Simulation summary

r2SCAN run on rhombohedral Li2MgZnF6 (R3) finished: electron mass (in the ab plane) = 0.63 m_e, electron mass (along c) = 0.61 m_e